{"formula": "rhombohedral double perovskite Ba2BiSbO6", "case": "conduction electrons", "xc": "r2SCAN + SOC", "thermopower at 900 K for a doping level of 1e+18 cm⁻³ [μV/K]": -648, "thermopower at 900 K for a doping level of 1e+19 cm⁻³ [μV/K]": -451, "thermopower at 900 K for a doping level of 1e+20 cm⁻³ [μV/K]": -261, "thermopower at 900 K for a doping level of 1e+21 cm⁻³ [μV/K]": -106}
{"formula": "CsCO2N5", "sg": "C2/c", "case": "free holes", "xc": "r2SCAN + SOC", "remark": "The holes are so heavy that they may hop rather than move in bands, which the calculation assumes", "thermopower at 900 K for a doping level of 1e+18 cm⁻³ [μV/K]": 894, "thermopower at 900 K for a doping level of 1e+19 cm⁻³ [μV/K]": 695, "thermopower at 900 K for a doping level of 1e+20 cm⁻³ [μV/K]": 497, "thermopower at 900 K for a doping level of 1e+21 cm⁻³ [μV/K]": 297}
{"formula": "Ba2MgF6", "sg": "I4/mmm", "case": "free holes", "xc": "r2SCAN + SOC", "remark": "The holes are so heavy that they may hop rather than move in bands, which the calculation assumes", "thermopower at 900 K for a doping level of 1e+18 cm⁻³ [μV/K]": 886, "thermopower at 900 K for a doping level of 1e+19 cm⁻³ [μV/K]": 688, "thermopower at 900 K for a doping level of 1e+20 cm⁻³ [μV/K]": 489, "thermopower at 900 K for a doping level of 1e+21 cm⁻³ [μV/K]": 289}
{"formula": "scandium orthoniobate", "sg": "C2/m", "case": "conduction electrons", "xc": "r2SCAN + SOC", "thermopower at 900 K for a doping level of 1e+18 cm⁻³ [μV/K]": -662, "thermopower at 900 K for a doping level of 1e+19 cm⁻³ [μV/K]": -464, "thermopower at 900 K for a doping level of 1e+20 cm⁻³ [μV/K]": -270, "thermopower at 900 K for a doping level of 1e+21 cm⁻³ [μV/K]": -98}